Within r2SCAN shifted to the HSE06 gap, Sr2NCl (strontium nitride chloride) [R-3m] is found to have an E_onset (direct absorption, α = 1/μm) of 2.94 eV, a calculated absorption onset relative to the band gap of 0.02 eV, an E_onset (direct absorption, α = 10/μm) of 3.68 eV, an α_direct at λ = 589 nm of 0.00 per μm and a photovoltaic efficiency limit of a 0.5 μm film from direct optical transitions of 5.2 %.
Within r2SCAN+rVV10 shifted to the HSE06 gap, C8H11BF4N6O2 [P-1] is found to have an E_onset (direct absorption, α = 1/μm) of 4.10 eV, a calculated absorption onset relative to the band gap of 0.03 eV, an E_onset (direct absorption, α = 10/μm) of 4.52 eV, an α_direct at λ = 589 nm of 0.00 per μm and a photovoltaic efficiency limit of a 0.5 μm film from direct optical transitions of 0.0 %.
C10H15Br2N3Zn [P-1] was studied in r2SCAN+rVV10 shifted to the HSE06 gap, where its E_onset (direct absorption, α = 1/μm) equals 3.67 eV, its calculated absorption onset relative to the band gap equals 0.09 eV, its E_onset (direct absorption, α = 10/μm) equals 3.95 eV, its α_direct at λ = 589 nm equals 0.00 per μm and its photovoltaic efficiency limit of a 0.5 μm film from direct optical transitions equals 0.6 %.
C4H9NO3 [P212121] was studied in r2SCAN+rVV10 shifted to the HSE06 gap, where its E_onset (direct absorption, α = 1/μm) equals 7.07 eV, its calculated absorption onset relative to the band gap equals 0.07 eV, its E_onset (direct absorption, α = 10/μm) equals 7.72 eV, its α_direct at λ = 589 nm equals 0.00 per μm and its photovoltaic efficiency limit of a 0.5 μm film from direct optical transitions equals 0.0 %.
Sm2O2(CO3) (samarium oxycarbonate) [Cmcm] was studied in r2SCAN shifted to the HSE06 gap (remark: 4f levels left out), where its E_onset (direct absorption, α = 1/μm) equals 6.16 eV, its calculated absorption onset relative to the band gap equals 0.45 eV, its E_onset (direct absorption, α = 10/μm) equals 6.97 eV, its α_direct at λ = 589 nm equals 0.00 per μm and its photovoltaic efficiency limit of a 0.5 μm film from direct optical transitions equals 0.0 %.
Within r2SCAN+rVV10 shifted to the HSE06 gap, Mg3Si2O5(OH)4 [P31m] is found to have an E_onset (direct absorption, α = 1/μm) of 6.32 eV, a calculated absorption onset relative to the band gap of 0.04 eV, an E_onset (direct absorption, α = 10/μm) of 8.76 eV, an α_direct at λ = 589 nm of 0.00 per μm and a photovoltaic efficiency limit of a 0.5 μm film from direct optical transitions of 0.0 %.
Ac6WO12 [R-3] was studied in r2SCAN shifted to the HSE06 gap, where its E_onset (direct absorption, α = 1/μm) equals 4.55 eV, its calculated absorption onset relative to the band gap equals 0.08 eV, its E_onset (direct absorption, α = 10/μm) equals 4.83 eV, its α_direct at λ = 589 nm equals 0.00 per μm and its photovoltaic efficiency limit of a 0.5 μm film from direct optical transitions equals 0.0 %.
Within r2SCAN+rVV10 shifted to the HSE06 gap, MgZnSe2 [Cm] is found to have an E_onset (direct absorption, α = 1/μm) of 3.03 eV, a calculated absorption onset relative to the band gap of 0.03 eV, an E_onset (direct absorption, α = 10/μm) of 4.07 eV, an α_direct at λ = 589 nm of 0.00 per μm and a photovoltaic efficiency limit of a 0.5 μm film from direct optical transitions of 4.1 %.
CsPbYI6 [P312] was studied in r2SCAN+rVV10 shifted to the HSE06 gap, where its E_onset (direct absorption, α = 1/μm) equals 3.98 eV, its calculated absorption onset relative to the band gap equals 0.01 eV, its E_onset (direct absorption, α = 10/μm) equals 4.04 eV, its α_direct at λ = 589 nm equals 0.00 per μm and its photovoltaic efficiency limit of a 0.5 μm film from direct optical transitions equals 0.0 %.
C10H8CdN2O2S2 [P21/c] was studied in r2SCAN+rVV10 shifted to the HSE06 gap, where its E_onset (direct absorption, α = 1/μm) equals 3.60 eV, its calculated absorption onset relative to the band gap equals 0.06 eV, its E_onset (direct absorption, α = 10/μm) equals 3.72 eV, its α_direct at λ = 589 nm equals 0.00 per μm and its photovoltaic efficiency limit of a 0.5 μm film from direct optical transitions equals 0.9 %.
MgV2O2F6 [C2] was studied in r2SCAN+U shifted to the HSE06 gap, where its E_onset (direct absorption, α = 1/μm) equals 3.27 eV, its calculated absorption onset relative to the band gap equals 0.02 eV, its α_direct at λ = 589 nm equals 0.00 per μm and its photovoltaic efficiency limit of a 0.5 μm film from direct optical transitions equals 2.4 %.
RbCdPdF6 [Imma] was studied in r2SCAN shifted to the HSE06 gap, where its E_onset (direct absorption, α = 1/μm) equals 3.31 eV, its calculated absorption onset relative to the band gap equals 0.21 eV, its E_onset (direct absorption, α = 10/μm) equals 3.35 eV, its α_direct at λ = 589 nm equals 0.00 per μm and its photovoltaic efficiency limit of a 0.5 μm film from direct optical transitions equals 1.9 %.
Within r2SCAN+rVV10 shifted to the HSE06 gap, C4H8ClN5 [P-1] is found to have an E_onset (direct absorption, α = 1/μm) of 4.89 eV, a calculated absorption onset relative to the band gap of 0.08 eV, an E_onset (direct absorption, α = 10/μm) of 5.18 eV, an α_direct at λ = 589 nm of 0.00 per μm and a photovoltaic efficiency limit of a 0.5 μm film from direct optical transitions of 0.0 %.
Within r2SCAN+rVV10 shifted to the HSE06 gap, C17H16ClN2O2P [P-1] is found to have an E_onset (direct absorption, α = 1/μm) of 3.79 eV, a calculated absorption onset relative to the band gap of 0.13 eV, an E_onset (direct absorption, α = 10/μm) of 4.06 eV, an α_direct at λ = 589 nm of 0.00 per μm and a photovoltaic efficiency limit of a 0.5 μm film from direct optical transitions of 0.3 %.
Within r2SCAN shifted to the HSE06 gap, Fr2SrF4 [I4/mmm] is found to have an E_onset (direct absorption, α = 1/μm) of 7.31 eV, a calculated absorption onset relative to the band gap of 0.26 eV, an E_onset (direct absorption, α = 10/μm) of 8.51 eV, an α_direct at λ = 589 nm of 0.00 per μm and a photovoltaic efficiency limit of a 0.5 μm film from direct optical transitions of 0.0 %.
TlOsF6 [R-3m] was studied in r2SCAN shifted to the HSE06 gap, where its E_onset (direct absorption, α = 1/μm) equals 3.62 eV, its calculated absorption onset relative to the band gap equals 0.11 eV, its E_onset (direct absorption, α = 10/μm) equals 3.71 eV, its α_direct at λ = 589 nm equals 0.00 per μm and its photovoltaic efficiency limit of a 0.5 μm film from direct optical transitions equals 0.7 %.
Within r2SCAN shifted to the HSE06 gap, Na2LiBe2F7 [P-421m] is found to have an E_onset (direct absorption, α = 1/μm) of 9.77 eV, a calculated absorption onset relative to the band gap of 0.32 eV, an E_onset (direct absorption, α = 10/μm) of 10.22 eV, an α_direct at λ = 589 nm of 0.00 per μm and a photovoltaic efficiency limit of a 0.5 μm film from direct optical transitions of 0.0 %.
C13H13BrO3S [P-1] was studied in r2SCAN+rVV10 shifted to the HSE06 gap, where its E_onset (direct absorption, α = 1/μm) equals 4.40 eV, its calculated absorption onset relative to the band gap equals 0.03 eV, its E_onset (direct absorption, α = 10/μm) equals 4.47 eV, its α_direct at λ = 589 nm equals 0.00 per μm and its photovoltaic efficiency limit of a 0.5 μm film from direct optical transitions equals 0.0 %.
Sr3Cu2O4F2 [I4/mmm] was studied in r2SCAN shifted to the HSE06 gap, where its E_onset (direct absorption, α = 1/μm) equals 3.53 eV, its calculated absorption onset relative to the band gap equals 0.96 eV, its E_onset (direct absorption, α = 10/μm) equals 3.53 eV, its α_direct at λ = 589 nm equals 0.00 per μm and its photovoltaic efficiency limit of a 0.5 μm film from direct optical transitions equals 0.8 %.
Within r2SCAN+rVV10 shifted to the HSE06 gap, C6H12O4 [P2/c] is found to have an E_onset (direct absorption, α = 1/μm) of 6.83 eV, a calculated absorption onset relative to the band gap of 0.04 eV, an α_direct at λ = 589 nm of 0.00 per μm and a photovoltaic efficiency limit of a 0.5 μm film from direct optical transitions of 0.0 %.
Within r2SCAN+rVV10 shifted to the HSE06 gap, C26H38Cl2N2O4Ru2 [P-1] is found to have an E_onset (direct absorption, α = 1/μm) of 3.34 eV, a calculated absorption onset relative to the band gap of 0.02 eV, an E_onset (direct absorption, α = 10/μm) of 4.55 eV, an α_direct at λ = 589 nm of 0.00 per μm and a photovoltaic efficiency limit of a 0.5 μm film from direct optical transitions of 1.5 %.
Within r2SCAN shifted to the HSE06 gap, La5Si3N9 [Cmce] is found to have an E_onset (direct absorption, α = 1/μm) of 3.18 eV, a calculated absorption onset relative to the band gap of 0.26 eV, an E_onset (direct absorption, α = 10/μm) of 3.58 eV, an α_direct at λ = 589 nm of 0.00 per μm and a photovoltaic efficiency limit of a 0.5 μm film from direct optical transitions of 3.0 %.
FrRbH2Cl4 [I422] was studied in r2SCAN+rVV10 shifted to the HSE06 gap, where its E_onset (direct absorption, α = 1/μm) equals 6.60 eV, its calculated absorption onset relative to the band gap equals 0.04 eV, its E_onset (direct absorption, α = 10/μm) equals 7.63 eV, its α_direct at λ = 589 nm equals 0.00 per μm and its photovoltaic efficiency limit of a 0.5 μm film from direct optical transitions equals 0.0 %.
Within r2SCAN+rVV10 shifted to the HSE06 gap, KBrCl6 [C2/m] is found to have an E_onset (direct absorption, α = 1/μm) of 3.21 eV, a calculated absorption onset relative to the band gap of 0.02 eV, an E_onset (direct absorption, α = 10/μm) of 3.30 eV, an α_direct at λ = 589 nm of 0.00 per μm and a photovoltaic efficiency limit of a 0.5 μm film from direct optical transitions of 2.7 %.